Computed values

In the lab, AgAsSe2 (rocksalt (B1), Fm-3m) shows a band gap of 0.9 eV. AgAsSe2 (space group #166) was studied in DFT (r2SCAN), where its theoretical minimum direct band gap equals 0.94 eV and its theoretical electronic band gap Eg with SOC included equals 0.10 eV.

Experiment gives V2Sr3O7 (tetragonal, I4/mmm) at ambient pressure a = 3.839, c = 20.25 Å (polycrystal, powder X-ray diffraction). Within DFT (r2SCAN), Ruddlesden–Popper V2Sr3O7 (space group #139) (at 3 GPa) is found to have a lattice parameter along the a axis of 3.826 Å, a c lattice constant of 20.03 Å, a ρ_calc of 5.399 g/cm³, a mean nearest-neighbour distance of 2.076 Å, a shortest Sr nearest-neighbour distance of 2.468 Å and a longest Sr–neighbour distance in the first coordination sphere of 2.711 Å.

Within DFT-PBEsol, VTaNbC3 (space group P4mm) is found to have an atomic volume of 10.3 Å3/atom.

Cd2SnGeP4 (space group I-4) was studied in DFT (r2SCAN), where its E_form equals -0.17 eV per atom.

Within DFT (r2SCAN), ThPt2 (space group I4/mmm) is found to have an atomic volume of 21.1 Å3/atom.

Sn6Ni6Y (space group #71) was studied in DFT (r2SCAN), where its closest Ni–Sn contact distance equals 2.62 Å and its closest Y–Sn contact distance equals 2.88 Å.

Within DFT (r2SCAN), Mg4Au3As (space group R-3m) is found to have an interband ε2 at 0.5 eV of 83, an interband ε2 at 0.75 eV of 65, an interband ε2 at 1 eV of 56, an interband ε2 at 1.25 eV of 44, an interband ε2 at 1.5 eV of 27 and an interband ε2 at 2 eV of 13.

Within hybrid DFT (HSE06), the (110) surface of MgSO4 (space group Pnma) (ending in O over O, from the bulk band edges) is found to have a surface ionization energy of 9.55 eV.

Electron carriers in Bi2TmO4Br (space group #123) was studied in r2SCAN + spin-orbit coupling, where its maximum PF/τ at 300 K equals 2.3 ×10¹⁰ W/(m K² s), its maximum PF/τ at 600 K equals 6.4 ×10¹⁰ W/(m K² s) and its maximum PF/τ at 900 K equals 11 ×10¹⁰ W/(m K² s).

Within DFT-PBEsol, Zn2Hg2CdTe5 (space group #160) is found to have a lowest ω_opt(Γ) (< 0 if imaginary) of 18.25 cm-1.

the junction between KxNa1−xNbO3 (x = 0.5) and SrxCa1−xHfO3 (x = 0.5) (substrate: Y0.5Bi0.5Sc0.5Lu0.5O3(001)) was studied in a dielectric-dependent hybrid + spin-orbit coupling (remark: this method failed a lab check: barrier for electrons), where its conduction band offset Ec(Sr0.5Ca0.5HfO3) − Ec(K0.5Na0.5NbO3) equals 2.991 eV.

Within DFT (r2SCAN), a (11-1)-oriented GaGeO3 surface (space group #15) is found to have a surface ionization energy of 5.67 eV.

Within DFT (r2SCAN), IrNi2Mg8 (space group #12) is found to have a reflectance (λ = 450 nm) of 62 %, a reflectance (λ = 550 nm) of 56 %, a reflectance (λ = 633 nm) of 59 % and a reflectance (λ = 650 nm) of 60 %.

Within DFT (r2SCAN), Sn3Cu4La2Ge (space group #115) is found to have a number of electrons in occupied 5d states per La atom of 2.3, an occupied La 5d band center relative to the Fermi level of -2.35 eV, a number of electrons in occupied 4f states per La atom of 0.2, an occupied La 4f band center relative to the Fermi level of -1.64 eV, a number of electrons in occupied 3d states per Cu atom of 9.7 and an occupied Cu 3d band center relative to the Fermi level of -3.30 eV.

Ca3SrS4 (space group #166) was studied in WC, where its theoretical smallest direct gap equals 2.969 eV.

Within DFT (r2SCAN), Au4Cu2La (space group #139) is found to have a number of electrons in occupied 5d states per La atom of 2.3, an occupied La 5d band center relative to the Fermi level of -3.49 eV, a number of electrons in occupied 4f states per La atom of 0.2, an occupied La 4f band center relative to the Fermi level of -3.05 eV, a number of electrons in occupied 3d states per Cu atom of 9.8 and an occupied Cu 3d band center relative to the Fermi level of -2.31 eV.